DFT results

Sb on Ge's site in ZnGeAsP (Cc) was studied in r²SCAN with HSE06 band edges, where its emission bandwidth at room temperature for hole capture by a center of charge 0 equals 0.26 eV. Selenium-site oxygen in rock salt BaSe (Fm-3m) was studied in r²SCAN+rVV10 with HSE06 band edges, where its full width at half maximum of the emission band at room temperature for electron capture at charge +1 equals 0.43 eV. Germanium-site aluminum in SrGa2Ge2O8 (P21/c) (site 4e at 0.06 0.08 0.74) was studied in r²SCAN with HSE06 band edges (remark: further charges may be stable), where its full width at half maximum of the emission band at room temperature for electron capture at charge 0 equals 0.72 eV. Within r²SCAN with HSE06 band edges, an interstitial hydrogen atom in monoclinic AlNbO4 is found to have an emission bandwidth at room temperature for hole capture by a center of charge 0 of 0.68 eV. Antisite lithium on the tantalum sublattice in beta-Li3TaO4 was studied in r²SCAN with HSE06 band edges, where its emission bandwidth at room temperature for hole capture by a center of charge -4 equals 0.70 eV. Silicon-site arsenic in X2-Lu2SiO5 was studied in r²SCAN with HSE06 band edges, where its emission bandwidth at room temperature for hole capture by a center of charge -1 equals 0.74 eV. Within r²SCAN with HSE06 band edges, a vacant magnesium site in Li4Ca2MgSi2N6 (C2/m) is found to have a full width at half maximum of the emission band at room temperature for electron capture at charge -1 of 0.52 eV. A vacant oxygen site in Sc2WO6 (P42/mnm) (site 4f at 0.29 0.29 0) was studied in r²SCAN with HSE06 band edges (remark: further charges may be stable), where its emission bandwidth at room temperature for hole capture by a center of charge +1 equals 0.67 eV. A vacant fluorine site in Ca2BiF (P21/c) was studied in r²SCAN+rVV10 with HSE06 band edges, where its full width at half maximum of the emission band at room temperature for electron capture at charge +1 equals 0.37 eV. Within r²SCAN with HSE06 band edges, strontium-site neodymium in SrNiF6 (R-3m) (remark: further charges may be stable) is found to have an emission bandwidth at room temperature for hole capture by a center of charge 0 of 0.62 eV. Yttrium-site chromium in NaY(PO4)F (C2/m) was studied in r²SCAN with HSE06 band edges (remark: further charges may be stable), where its emission bandwidth at room temperature for hole capture by a center of charge -1 equals 0.80 eV. Within r²SCAN with HSE06 band edges, silver-site neodymium in AgCu2PS4 (Pmn21) (remark: further charges may be stable) is found to have a full width at half maximum of the emission band at room temperature for electron capture at charge +2 of 0.33 eV. A vacant oxygen site in Sr6YAl(BO3)6 (R-3) (site 18f at 0.01 0.26 0.2) was studied in r²SCAN with HSE06 band edges, where its emission bandwidth at room temperature for hole capture by a center of charge 0 equals 0.85 eV. Within r²SCAN+rVV10 with HSE06 band edges, a vacant germanium site in GeP2 (Pbam) (site 4h at 0.2 0.77 0.5) (remark: further charges may be stable) is found to have an emission bandwidth at room temperature for hole capture by a center of charge -1 of 0.23 eV. Within r²SCAN with HSE06 band edges, oxygen-site nitrogen in Mg2GeO4 (Pnma) (site 4c at 0.41 0.25 0.29) is found to have an emission bandwidth at room temperature for hole capture by a center of charge -1 of 0.68 eV. Lithium-site cobalt in Li3NbO4 (I-43m) was studied in r²SCAN with HSE06 band edges (remark: further charges may be stable), where its emission bandwidth at room temperature for hole capture by a center of charge 0 equals 0.65 eV.